ScMgPdGa (F-43m, cubic) by r²SCAN -> elastic constant (C11) 115 GPa, elastic constant (C12) 82.6 GPa, elastic constant (C44) 60.2 GPa